First-principles data

a hydrogen-like model (on r2SCAN+rVV10's band mass) gives Li_i in InAs (remark: a hydrogen-like estimate) a donor depth below E_c of 0.00 eV and a depth of the deepest CTL from the closest band edge of 0.00 eV.
GLLB-SC gives Li6FeH8 in Fm-3m a calculated E_g (GLLB-SC) of 2.36 eV.
r2SCAN meta-GGA predicts that NaAl3Si3O11 in Cc has a calculated bandgap energy of 4.34 eV.
HSE06 hybrid DFT predicts that Tl2PbO4 in Fd-3m has a calculated smallest direct gap of 2.29 eV, a calculated energy gap including spin-orbit interaction of 2.09 eV and a calculated minimum direct band gap with spin-orbit coupling of 2.21 eV.
r2SCAN with HSE06 band edges predicts that N on S's site in zinc-blende BeS in F-43m (in the growth that favours it most) (remark: further charges may be stable) has a formation energy (charge +1, Fermi level at VBM) of 2.94 eV, a formation energy (charge 0, Fermi level at VBM) of 2.55 eV and a formation energy (charge -1, Fermi level at VBM) of 3.15 eV.
r2SCAN meta-GGA gives Pd5SnSb in P4/mmm an average QTAIM charge of Pd of -0.28 e, an average QTAIM charge of Sn of 0.82 e and an average QTAIM charge of Sb of 0.58 e.
r2SCAN meta-GGA gives Ti2Ta3Nb2 in C2/m a K_0 of 166 GPa.
PET-OMat-S (machine-learned potential) predicts that CoNi4Ru2Ge4 in P3m1 has a ΔE_f of -0.13 eV per atom.
r2SCAN meta-GGA gives IrAl2 in Cmcm an Im ε_inter at ħω = 0.5 eV of 20, an Im ε_inter at ħω = 0.75 eV of 18, an Im ε_inter at ħω = 1 eV of 11, an Im ε_inter at ħω = 1.25 eV of 12, an Im ε_inter at ħω = 1.5 eV of 9.4 and an Im ε_inter at ħω = 2 eV of 7.1.
r2SCAN meta-GGA gives PtSnO4 in P2/m a K_0 of 212 GPa.
HSE06 hybrid DFT predicts that Co3O2F4 in P-1 has a calculated bandgap energy of 1.98 eV.
HISS gives Co3Si in P63/mmc (uniaxial strain ε = +2.4% along [0001]) (remark: without LO-TO splitting) a top zone-centre optical mode of 381 cm⁻¹.
r2SCAN meta-GGA predicts that Mo2RhIr in Pmmm has a calculated bandgap energy of 0.00 eV.
r2SCAN meta-GGA gives TiCuSn in P63/mmc an Im ε_inter at ħω = 3 eV of 16 and an Im ε_inter at ħω = 5 eV of 14.
r2SCAN with HSE06's shift gives a-Hf19.2Lu17O63.8 (remark: a learned potential made the glass) a calculated Tauc optical gap of 5.475 eV and an optical constant n at 633 nm of 2.039.
r2SCAN meta-GGA predicts that Ca2Ag12Al5 in R-3m has a reflectance at 450 nm of 66 %, a reflectance at 550 nm of 73 %, a reflectance at 633 nm of 77 % and a reflectance at 650 nm of 78 %.
r2SCAN + SOC predicts that Co2CrGe Heusler alloy has a μ_orb of Co (spins ∥ a) of 0.019 Bohr magnetons and a μ_orb of Cr (spins ∥ a) of -0.011 Bohr magnetons.
r2SCAN+rVV10 gives C4H10CdCl4F6N2 in C2/c (remark: without LO-TO splitting) a top zone-centre optical mode of 3203 cm⁻¹.
r2SCAN+rVV10 gives Rb2KUTe4 in P2/m a nearest-neighbour bond length d(U–Te) of 2.93 Å, a nearest-neighbour bond length d(K–Te) of 3.42 Å and a nearest-neighbour bond length d(Rb–Te) of 3.53 Å.
HSE06 hybrid DFT predicts that the F_i–La_Ca complex in cubic CaF2 (remark: the host may rearrange around La_Ca–F_i(-1); the host may rearrange around La_Ca–F_i(-2)) has an ε(1−/2−) − E_v of 9.37 eV and an E_c − ε(1−/2−) of 0.08 eV.
the study of adsorption in HSE06+D4 (starting from r2SCAN's structures) predicts that the (112) surface of BaUSiO6 in P42/m has a HSE06+D4 adsorption energy of hydrogen of -0.40 eV.
r2SCAN meta-GGA predicts that Cs3Pb2(CO3)3I in C2/m has a high-frequency edge of the phonon DOS of 1496 cm⁻¹, a frequency of the uppermost LO branch as q → 0 of 1495 cm⁻¹, a phonon band centre of 420 cm⁻¹, a Debye temperature θ_D from the average phonon frequency of 806 K, a largest phonon band gap of 376 cm⁻¹ and a vibrational energy at 0 K of 78.2 meV per atom.
DFT (PBEsol) gives Ca2Co3Au in R-3m (ε_biax = +2% in the (10-10) plane, all other strains zero) a lowest optical phonon frequency at Γ (imaginary shown as negative) of 98.81 cm⁻¹.
r2SCAN with HSE06 band edges predicts that Li_Ca in weberite Ca2Sb2O7 (4a position (0, 0, 0), optimal growth conditions for forming this defect) (remark: further charges may be stable) has a defect formation energy at mid-gap of 1.18 eV.
PET-OMat-S (machine-learned potential) predicts that YAuAgAl in F-43m has a Voigt–Reuss–Hill shear modulus of 12.69 GPa, a VRH Young's modulus of 36.39 GPa, a stiffness matrix element C11 of 106.6 GPa, a stiffness matrix element C12 of 83.96 GPa, a stiffness matrix element C44 of 13.71 GPa and an isotropic Poisson ratio (VRH) of 0.434.
r2SCAN meta-GGA gives NiPtAu2 in P4mm a ΔE_f of 0.00 eV per atom.
r2SCAN meta-GGA gives WCrNiIr in Pmmm a μ_0M_s of 0.22 T and a spin polarization at the Fermi level of -10 %.
HSE06 + SOC gives holes in the valence band of NaSr3Be3(BO3)3F4 in R3m a thermopower S with 1e+18 carriers/cm³ at 300 K of 629 μV K⁻¹, a thermopower S with 1e+19 carriers/cm³ at 300 K of 432 μV K⁻¹, a thermopower S with 1e+20 carriers/cm³ at 300 K of 242 μV K⁻¹ and a thermopower S with 1e+21 carriers/cm³ at 300 K of 81 μV K⁻¹.
r2SCAN with HSE06 band edges predicts that N_O in Mg2Ge3O8 in C2/m (Wyckoff 4i, x = 0.1, y = 0, z = 0.37, growth conditions giving the defect its lowest formation energy) (remark: further charges may be stable) has a defect formation energy at mid-gap of 2.80 eV.
HSE06 hybrid DFT gives Ge vacancy in LaInGeS4 in P21 an E_c − ε(1−/2−) of 1.62 eV.
r2SCAN+rVV10 gives TaNiS5 in Cmcm a single-crystal elastic constant C44 of 4.9 GPa, a single-crystal elastic constant C55 of 30.8 GPa and a single-crystal elastic constant C66 of 7.9 GPa.
HSEsol predicts that ZnRuAs in P4/nmm has a V/N of 15.4 Å³ per atom.